crystal & symmetry & method & vib. entropy (50 K) [J/(mol K)] & vib. entropy (100 K) [J/(mol K)] & vib. entropy (200 K) [J/(mol K)] & vib. entropy (298 K) [J/(mol K)] & vib. entropy (600 K) [J/(mol K)] & vib. entropy (1000 K) [J/(mol K)] & lab value \\
\hline
SmCdGa & P-62m, no. 189 & r2SCAN & 17.4 & 50.7 & 96.6 & 125.1 & 176.7 & 214.8 & - \\
Ca6ZrO8 & Fm-3m, no. 225 & r2SCAN & 9 & 54 & 182 & 294 & 528 & 712 & - \\
Co(O2)F2 & P2/c, no. 13 & r²SCAN+U+rVV10 & 25.0 & 59.5 & 114.5 & 154.0 & 231.5 & 292.0 & - \\
CsAuPSeS2 & C2/m & r²SCAN+rVV10 & 47.4 & 100.8 & 174.0 & 225.6 & 323.4 & 398.4 & - \\
FeSi-type cobalt monogermanide (CoGe) & - & r2SCAN & 3.2 & 15.8 & 40.4 & 58.0 & 91.6 & 116.6 & - \\
ThCr2Si2-type BaCu2S2 & - & r2SCAN & 30.0 & 78.5 & 148.5 & 195.0 & 279.5 & 343.0 & - \\
cesium silver bismuth chloride double perovskite (Cs2AgBiCl6) & - & r²SCAN+rVV10 & 119 & 242 & 396 & 491 & 663 & 790 & - \\
Au3O4 & P21/c & r2SCAN & 22.4 & 59.5 & 123.9 & 175.0 & 283.5 & 369.6 & - \\
Tl2SiSe3 & P-1, no. 2 & r²SCAN+rVV10 & 75.6 & 143.4 & 228.0 & 282.6 & 383.4 & 459.0 & - \\
BiSiSe3 & R-3, no. 148 & r²SCAN+rVV10 & 32.5 & 79.5 & 146.0 & 190.5 & 274.0 & 337.0 & - \\
Ca2RhZrO6 & P21/c, no. 14 & r2SCAN & 8 & 41 & 124 & 196 & 350 & 472 & - \\
ilmenite CoMnO3 & - & r²SCAN+U & 2.5 & 13.5 & 46.0 & 77.5 & 151.0 & 211.0 & - \\
MgZr(PO4)2·4H2O & P-1, no. 2 & r2SCAN & 19 & 77 & 209 & 326 & 600 & 845 & - \\
Mg2Cr3TiS8 & R-3m, no. 166 & r2SCAN & 20 & 81 & 225 & 342 & 568 & 743 & - \\
nickel chromite (NiCr2O4) & Ima2, no. 46 & r²SCAN+U & 3.5 & 18.9 & 63.0 & 107.1 & 209.3 & 293.3 & NiCr2O4 (spinel): standard entropy 140 J/(mol K) (298 K, normal spinel, includes magnetic entropy) \\
cubic dizirconium carbide (Zr2C) & - & r2SCAN & 3.3 & 16.5 & 44.7 & 67.2 & 113.7 & 150.6 & - \\